## Ti15TaO32 [P-4m2]
r2SCAN+U results
electronic density of states N(E_F) with SO coupling: 0.10 per eV per atom

## LaHfPt2Al [I-4m2]
r2SCAN results
electronic density of states N(E_F) with SO coupling: 0.81 per eV per atom
cohesive energy with SOC: 5.87 eV atom⁻¹

## Cu2Pd9Hf [P4/mmm, tetragonal]
r2SCAN results
electronic density of states N(E_F) with SO coupling: 0.78 per eV per atom

## IrLa2Ca2 [P4/mmm, tetragonal]
r2SCAN results
electronic density of states N(E_F) with SO coupling: 0.74 per eV per atom
cohesive energy with SOC: 4.01 eV atom⁻¹

## Ta2Ga3Al [C2/m]
r2SCAN results
electronic density of states N(E_F) with SO coupling: 0.29 per eV per atom

## Pt8Zn2Ge [C2/m]
r2SCAN results
electronic density of states N(E_F) with SO coupling: 0.60 per eV per atom